RbSe6Th2 (Immm) by r2SCAN+rVV10 → interband ε2 at 3 eV 1.9, interband ε2 at 5 eV 5.4
AlInS2 (Cm) by rVV10 (remark: without LO-TO splitting) → highest phonon wavenumber at q = 0 (without LO–TO splitting) 481 cm⁻¹
Ti5Nb2Co2Pd (P4/mbm) by r²SCAN → heat of formation -0.2 eV/atom
MgNb2O8Ti (P2), no spin by r²SCAN → calculated lowest direct bandgap 3.04 eV